Simulation summary

Hf2In3Mg (#123) | GGA-PBEsol | unit cell volume: 127.1 Å³ | number of atoms in the cell: 6
InPdSb (#216) | r²SCAN+rVV10 | unit cell volume: 267.5 Å³ | number of atoms in the cell: 12
In3Al2As3Sb2 (R3m) | HSE12s+SOC | unit cell volume (hexagonal axes): 859.5 Å³ | number of atoms in the cell: 30
Mn2Se4Ti (#8) | GGA-PBEsol | unit cell volume: 250.6 Å³ | number of atoms in the cell: 14